* LiLuTe₂ (#156): HSE06 calculated band gap 2.0 eV
* α-LiAlO2 (R-3m), +1.6% biaxial strain in the (11-20) plane: HSE06@PBE calculated band gap 8.0 eV
* CaLa2GeI4 (P-3m1): r2SCAN+rVV10 calculated band gap 0.6 eV
* W₂TaReS₈ (#187): optB88-vdW calculated band gap 0.0 eV